Computed values

r2SCAN+U predicts that MnTaO₃F in P2₁ has a min(donor d weight at VB edge, acceptor d weight at CB edge) of 58 %.